We ran r2SCAN meta-GGA on InPtBa2O6 [R-3m] and found that its μ_0M is 0.079 T and its electron spin polarisation at ε_F is -100 %.